When MnPd3Cu2 (space group P-3m1) is calculated with r²SCAN with spin–orbit coupling, the magnetic anisotropy constant is 0.16 MJ/m³, the magnetic anisotropy energy is 0.082 meV per magnetic atom, the magnetic anisotropy field is 0.60 T, the magnetic hardness parameter is 0.67, the bound on the energy product is 90 kJ/m³ and the spin magnetisation is 0.67 T.

We ran r²SCAN+rVV10 shifted to the HSE06 gap on Np1 Se8 Tl3 Y3 (space group No. 166) and found that its refractive index at 589 nm (across c) is 2.85 and its refractive index at 589 nm (along c) is 2.80.